rhombohedral Sr$_{2}$LaMg$_{2}$In$_{2}$ (space group R-3m, #166); r²SCAN; reflectance at 450 nm 53 %; reflectance at 550 nm 58 %; reflectance at 633 nm 53 %; reflectance at 650 nm 51 %
tetragonal SrSc$_{4}$Ni$_{5}$ (space group P4/mmm, #123); r²SCAN; reflectance at 450 nm 39 %; reflectance at 550 nm 40 %; reflectance at 633 nm 45 %; reflectance at 650 nm 49 %